Crystal  Symmetry  Method  Remark  Result
monoclinic ordered Mo0.5W0.5O2F2  C2/m, no. 12  r²SCAN+rVV10  -  unit cell volume (40 atoms) 496.7 Å³; volume per atom 12.42 Å³
orthorhombic AlBAs2  Cmm2, no. 35  vdW-DF  doubtful: it relaxed to a cell whose proportions differ from the given one's by over 8%  unit cell volume 208.2 Å³; number of atoms in the cell 8; volume per atom 26.03 Å³